{"compound": "Ti2AsTe2", "space_group": "R-3m, rhombohedral", "method": "r²SCAN", "unit-cell volume (hexagonal axes, Z = 3) [Å³]": 358.9, "volume per atom [Å³]": 23.93}
{"compound": "GdAuZn2Ga", "space_group": "I-4m2, tetragonal", "method": "r²SCAN", "cell volume V [Å³]": 187.8, "number of atoms in the cell": 10}